Calculations on CdPtCl6 in P-31c, trigonal with r2SCAN+rVV10 yield a 1D u_rms(Cd) at 0 K of 0.047 Å, a 1D u_rms(Pt) at 0 K of 0.035 Å and a 1D u_rms(Cl) at 0 K of 0.060 Å.

Calculations on Sr2Co4GaSi3 in P4mm, tetragonal with DFT (r2SCAN) yield a density of states at the Fermi energy of 0.37 per eV per atom.

Calculations on Zr3NbTe8 in R-3m, rhombohedral with r2SCAN+rVV10 yield an enthalpy of formation of -0.89 eV per atom.

Calculations on CeFe3(BO3)4 in R32 with r2SCAN+U yield a maximum spin moment within an atomic sphere of 4.03 μB.